An O interstitial complexed with a C-on-Si substitution (O_i–C_Si) in α-quartz O2Si was studied in HSE06 hybrid DFT, where its association energy (Fermi energy at mid-gap, isolated defects minus complex) equals 1.16 eV and its association energy (neutral defects, isolated defects minus complex) equals 1.16 eV.
La on Zr's site next to La on Zr's site in monoclinic ZrO2 (P21/c) was studied in HSE06 hybrid DFT (remark: the host may rearrange around La_Zr–La_Zr(0)), where its association energy (neutral defects, isolated defects minus complex) equals 0.85 eV.
Within r2SCAN meta-GGA, a Si-on-Hf substitution complexed with a Si-on-Hf substitution (SiHf–SiHf) in ordered Hf0.5Zr0.5O2 (Pc) (ordered mixed crystal) (remark: some electrons of Si_Hf–Si_Hf(-2) may be the host's own) is found to have an association energy (Si_Hf[-] + Si_Hf[-] -> (Si_Hf–Si_Hf)[2-], isolated defects minus complex) of 0.87 eV.
Within HSE06 hybrid DFT, a Ga monovacancy complexed with a Be-on-Ga substitution (VGa–BeGa) in wurtzite GaN (remark: Be_Ga–v_Ga(+2) can rearrange into a lower defect; the host may rearrange around Be_Ga–v_Ga(+2); Be_Ga–v_Ga can rearrange into a lower defect) is found to have an association energy (Fermi energy at the valence band edge, isolated defects minus complex) of 1.36 eV.
H at an interstitial site complexed with a Si-on-Ge substitution (H_i–Si_Ge) in hexagonal GeO2 was studied in HSE06 hybrid DFT (remark: the host may rearrange around Si_Ge–H_i(-1); the host may rearrange around H_i(-1)), where its association energy (Fermi energy at the conduction band edge, isolated defects minus complex) equals 0.00 eV.